Calculated properties

CaGe(BO3)2 (space group R-3) by r2SCAN with HSE06 band edges (remark: only lower bounds) → p-type doping limit above the VBM 1.43 eV, n-type doping limit (E_CBM − EF) 1.52 eV
β-InSe by r2SCAN+rVV10 with HSE06 band edges → p-type doping limit above the VBM -0.15 eV, n-type doping limit (E_CBM − EF) -0.87 eV
intermetallic CaAgBi (space group #186) by r2SCAN+rVV10 with HSE06 band edges → p-type doping limit above the VBM -1.39 eV, n-type doping limit (E_CBM − EF) 0.43 eV
Sc6TeO12 (space group R-3) by r2SCAN with HSE06 band edges (remark: only lower bounds) → p-type doping limit above the VBM 1.58 eV, n-type doping limit (E_CBM − EF) 1.68 eV
3R-MoTe2 by r2SCAN+rVV10 with HSE06 band edges → p-type doping limit above the VBM -0.87 eV, n-type doping limit (E_CBM − EF) -0.63 eV
Na2PtH6 (sodium platinum hydride) (space group #225) by r2SCAN with HSE06 band edges → p-type doping limit above the VBM 2.65 eV, n-type doping limit (E_CBM − EF) -0.27 eV
Er2HfS5 (erbium hafnium sulfide) (space group #62) by r2SCAN with HSE06 band edges → p-type doping limit above the VBM 0.04 eV, n-type doping limit (E_CBM − EF) -0.27 eV
CdP2 (cadmium phosphide) (space group #98) by r2SCAN with HSE06 band edges → p-type doping limit above the VBM 0.04 eV, n-type doping limit (E_CBM − EF) -0.38 eV
Cd3ZnSe4 (space group P-43m) by r2SCAN+rVV10 with HSE06 band edges → p-type doping limit above the VBM -0.20 eV, n-type doping limit (E_CBM − EF) -0.72 eV
beta-BaCu4S3 by r2SCAN with HSE06 band edges (remark: The perfect crystal gains by a distortion that a defect or a carrier set off in another calculation, so it is probably unstable at 0 K, and these numbers are for the undistorted form) → p-type doping limit above the VBM -0.68 eV, n-type doping limit (E_CBM − EF) 0.57 eV
MgBe2Te3 (magnesium beryllium telluride) (space group #9) by r2SCAN+rVV10 with HSE06 band edges → p-type doping limit above the VBM -0.39 eV, n-type doping limit (E_CBM − EF) 0.66 eV
AsInS3 (space group #36) by r2SCAN+rVV10 with HSE06 band edges → p-type doping limit above the VBM 0.26 eV, n-type doping limit (E_CBM − EF) 0.63 eV